First-principles data

With GFN1-xTB (tight binding), we obtain for TaSi$_{3}$C$_{4}$ [P3m1, #156] a volume of the conventional unit cell (Z = 2) of 190.8 Å³.

Calculations on Cu$_{2}$Cl$_{3}$ [Cc, #9] with r²SCAN+U yield a volume of the conventional unit cell (Z = 4) of 435.8 Å³ and a volume per atom of 21.79 Å³.

Calculations on B$_{5}$AlN$_{6}$ [R3, #146] with TPSS yield a volume of the conventional unit cell (hexagonal axes) of 240.2 Å³ and a number of formula units Z of 3.

With OFR2, we obtain for CoIrNiSi6 [P3m1] a volume of the conventional unit cell (Z = 1) of 121.9 Å³.

With AM05, we obtain for Li$_{2}$NiCu$_{9}$ [P$\bar{3}$m1, #164] a volume of the conventional unit cell of 135.7 Å³ and a number of atoms in the cell of 12.

Calculations on Bi2MgTe4 [C2/m] with r²SCAN+rVV10 yield a volume of the conventional unit cell (14 atoms) of 462.1 Å³ and a volume per atom of 33.01 Å³.

Calculations on TlHf$_{2}$AsTe$_{2}$ [P$\bar{3}$m1, #164] with BEEF-vdW yield a volume of the conventional unit cell (Z = 1) of 169.3 Å³.

Calculations on NpRh$_{2}$Ge$_{2}$ [I4/mmm, #139] with MACE-MPA-0 (machine-learned potential) yield a volume of the conventional unit cell of 178.5 Å³, a number of formula units Z of 2 and a volume per atom of 17.85 Å³.

Calculations on Hf2GeC [P4/mmm] with r2SCAN meta-GGA yield a volume of the conventional unit cell of 64.62 Å³ and a number of formula units Z of 1.

Calculations on Ag$_{2}$CuAl$_{2}$ [Imm2, #44] with PET-OMat-S (machine-learned potential) (remark: doubtful: it relaxed to a cell whose proportions differ from the given one's by over 8%) yield a volume of the conventional unit cell (Z = 2) of 157.7 Å³.

Calculations on Rb$_{2}$TeS$_{2}$ [Pmmn, #59] with r²SCAN+rVV10 yield a volume of the conventional unit cell (Z = 2) of 314.7 Å³.

Calculations on Ti2PdSi2 [Immm] with r²SCAN+SOC yield a volume of the conventional unit cell of 149.2 Å³ and a number of atoms in the cell of 10.

With DFT-LDA, we obtain for Ca$_{2}$MgNi$_{2}$ [Immm, #71] a volume of the conventional unit cell (10 atoms) of 196.5 Å³ and a volume per atom of 19.65 Å³.

With GGA-PBEsol, we obtain for BaZn2Si [Pmmn] a volume of the conventional unit cell (Z = 2) of 171.7 Å³.

With DFT-LDA, we obtain for Ga$_{3}$BiSe$_{4}$Te$_{2}$ [Cm, #8] a volume of the conventional unit cell of 528.2 Å³, a number of formula units Z of 2 and a volume per atom of 26.41 Å³.

With MS-B86bl, we obtain for NbMoN [P4/nmm, #129] a volume of the conventional unit cell of 74.34 Å³ and a number of atoms in the cell of 6.

With r²SCAN+SOC, we obtain for In$_{2}$AgZn [P4mm, #99] a volume of the conventional unit cell (Z = 1) of 82.55 Å³ and a volume per atom of 20.64 Å³.

With r2SCAN meta-GGA, we obtain for KCuPtS$_{3}$ [C2/m, #12] a volume of the conventional unit cell of 509.3 Å³, a number of atoms in the cell of 24 and a volume per atom of 21.22 Å³.

Calculations on Y$_{2}$MnSi$_{2}$ [C2/m, #12] with r2SCAN meta-GGA yield a volume of the conventional unit cell (20 atoms) of 404.2 Å³.

With PET-OMat-S (machine-learned potential), we obtain for VAu$_{2}$ [I4/mmm, #139] (remark: not the ground state) a volume of the conventional unit cell of 100.5 Å³, a number of atoms in the cell of 6 and a volume per atom of 16.75 Å³.

Calculations on Y(SeO3)Cl [Pnma] with r2SCAN meta-GGA yield a volume of the conventional unit cell (24 atoms) of 445.7 Å³ and a volume per atom of 18.57 Å³.

Calculations on Cd$_{4}$ZnHgSSe$_{5}$ [P1, #1] with Stillinger-Weber (force field) yield a volume of the conventional unit cell of 633.7 Å³ and a number of atoms in the cell of 24.

With r2SCAN meta-GGA, we obtain for Mg$_{3}$Bi$_{2}$ (magnesium bismuthide) [Ia$\bar{3}$, #206] a volume of the conventional unit cell of 2514 Å³, a number of formula units Z of 16 and a volume per atom of 31.42 Å³.

Calculations on InGaO$_{3}$ [I4/mcm, #140] with GGA-PBEsol yield a volume of the conventional unit cell (Z = 4) of 216.5 Å³ and a volume per atom of 10.82 Å³.

With GGA-PBE, we obtain for Gd$_{2}$Zn$_{6}$Ge$_{3}$ [P$\bar{6}$2m, #189] a volume of the conventional unit cell (11 atoms) of 203.8 Å³ and a volume per atom of 18.53 Å³.

Calculations on RhPt3In [Cmcm] with r²SCAN+D3(BJ)-ATM yield a volume of the conventional unit cell (Z = 4) of 312.2 Å³.

With r2SCAN meta-GGA, we obtain for LiBeP [P4/nmm, #129] a volume of the conventional unit cell (Z = 2) of 78.18 Å³.

Calculations on Na2SnAs2 [P-3m1] with PET-OMat-S (machine-learned potential) yield a volume of the conventional unit cell (5 atoms) of 126.1 Å³.

Calculations on ErV$_{2}$Ga$_{4}$ [I4/mmm, #139] with MACE-MPA-0 (machine-learned potential) yield a volume of the conventional unit cell (14 atoms) of 225.4 Å³.

Calculations on Bi$_{10}$Te$_{3}$ [R$\bar{3}$m, #166] with r2SCAN meta-GGA yield a volume of the conventional unit cell (hexagonal axes, Z = 3) of 1388 Å³.

Calculations on CaCu$_{3}$Si$_{2}$ [C2/m, #12] with SevenNet-0 (machine-learned potential) yield a volume of the conventional unit cell of 376.2 Å³ and a number of atoms in the cell of 24.

Calculations on TaW2ReS8 [P2/m] with r²SCAN+D3(BJ) yield a volume of the conventional unit cell (Z = 1) of 218.3 Å³.